DFT-r2SCAN gives 99Ru Mössbauer spectroscopy of RuTa5 (P4/mmm, tetragonal) a Ru Mössbauer isomer shift with respect to ruthenium metal of -0.04 mm/s, an eQV_zz(Ru) of -0.60 mm/s, a main component Vzz of the EFG tensor at Ru of -7.75 ×10²¹ V/m² and a Ru-site field-gradient asymmetry parameter of 0.00.
DFT-r2SCAN predicts that 99Ru Mössbauer spectroscopy of ZnRuNiGe (F-43m, cubic) has a Ru Mössbauer isomer shift with respect to ruthenium metal of -0.56 mm/s and an eQV_zz(Ru) of 0.00 mm/s.
DFT-r2SCAN gives 99Ru Mössbauer spectroscopy of Ru2Sr5N6 (C2/c, monoclinic) a Ru Mössbauer isomer shift with respect to ruthenium metal of 0.20 mm/s, an eQV_zz(Ru) of -0.42 mm/s, a main component Vzz of the EFG tensor at Ru of -5.40 ×10²¹ V/m² and a Ru-site field-gradient asymmetry parameter of 0.92.
DFT-r2SCAN predicts that 99Ru Mössbauer spectroscopy of RuMo2V3 (Cmmm, orthorhombic) has a Ru Mössbauer isomer shift with respect to ruthenium metal of 0.11 mm/s, an eQV_zz(Ru) of -0.18 mm/s, a main component Vzz of the EFG tensor at Ru of -2.38 ×10²¹ V/m² and a Ru-site field-gradient asymmetry parameter of 0.06.
DFT-r2SCAN predicts that 99Ru Mössbauer spectroscopy of RuMgLa (C2/m, monoclinic) has a Ru Mössbauer isomer shift with respect to ruthenium metal of -0.04 mm/s, an eQV_zz(Ru) of 1.00 mm/s, a main component Vzz of the EFG tensor at Ru of 12.9 ×10²¹ V/m² and a Ru-site field-gradient asymmetry parameter of 0.11.
DFT-r2SCAN gives the 99Ru Mössbauer spectrum of Rb3RuO3 (Cmcm) a Ru Mössbauer isomer shift with respect to ruthenium metal of 0.22 mm/s, an eQV_zz(Ru) of -1.55 mm/s, a main component Vzz of the EFG tensor at Ru of -20.0 ×10²¹ V/m² and a Ru-site field-gradient asymmetry parameter of 0.45.
DFT-r2SCAN gives 99Ru Mössbauer spectroscopy of Rh3Ru (Pm-3m, cubic) a Ru Mössbauer isomer shift with respect to ruthenium metal of -0.10 mm/s and an eQV_zz(Ru) of 0.00 mm/s.